Calculated properties

compound, symmetry, system, method, remark, result
zinc-blende cadmium telluride, F-43m, -, DFT (r2SCAN), -, hole Fröhlich coupling constant 0.72; electron Fröhlich coupling constant 0.30
In2Ga2Al, P4/mbm, -, DFT (r2SCAN), -, average Bader charge of In 0.18 e; average Bader charge of Ga -0.48 e; average Bader charge of Al 0.59 e
La6IrO12, R-3, temperature: 300 K, DFT (r2SCAN), -, median MFP of heat-carrying phonons 38 nm; median v_g (heat carriers) 2.6 km/s; median lifetime of heat-carrying phonons 16 ps
Na3Mg2US6, C2/m, -, DFT (r2SCAN), -, largest spin magnetic moment in an atom-centered sphere 1.20 Bohr magnetons
Pd3P2S8, P-3m1, Pd vacancy, r2SCAN+rVV10 with HSE06 band edges, -, number of unpaired spins in charge state +1 1; number of unpaired spins in charge state -1 1; number of unpaired spins in charge state -2 0.00
K2CdGeSe4, -, "(100) thin film, ≈8-Å-thick layer, indices in the ordered crystal's lattice basis", HISS+SOC, -, VBM depth below vacuum 6.34 eV
MgCrF6, R-3, temperature: 600 K, r2SCAN+U, -, lattice thermal conductivity along the a axis within a single 100 nm grain 2.7 W/(m K); lattice thermal conductivity κ_L of an individual 100 nm crystallite along the b axis 2.7 W/(m K); lattice thermal conductivity along the c axis within a single 100 nm grain 3.5 W/(m K)
(101)-oriented Ti5RhSb2 surface, I4/mcm, film thickness 9.2 Å, DFT (r2SCAN), -, work function 3.79 eV
YI3, R-3, -, r2SCAN+rVV10, -, electron DOS mass m_de 6.7 m_e; effective conduction band density of states (300 K) 4.3e+20 cm^-3; energy difference between the first and second conduction bands 0.02 eV; hole eff. mass 1.1 m_e; hole DOS effective mass 1.6 m_e; valence-band effective DOS at 300 K 5.2e+19 cm^-3
Mg4CdSe5, P3m1, p-type carriers, r2SCAN with spin–orbit coupling, -, maximum PF/τ at 300 K 2.1 ×10¹⁰ W/(m K² s); maximum PF/τ at 600 K 6.6 ×10¹⁰ W/(m K² s); maximum PF/τ at 900 K 12 ×10¹⁰ W/(m K² s)
Na3Li3In2F12 garnet, -, -, DFT (r2SCAN), without LO-TO splitting, ω_max(Γ) 599 cm^-1
chromium carbodiimide, R-3c, -, DFT (r2SCAN), -, average Bader volume of Cr 8.2 Å^3; average Bader volume of C 5.9 Å^3; average Bader volume of N 14.6 Å^3